Computed values

formula, space group, method, remark, total magnetic moment per formula unit [μB]
tetragonal Fe4Ni, #139, vdW-DF-C09, another spin order may be lower, 10.81
cubic SiAsH, #198, r²SCAN, -, 0.00
trigonal HgTe2, #154, r2SCAN+rVV10, -, 0.00
orthorhombic La3Rh4Ge4, #71, r²SCAN, -, 0.00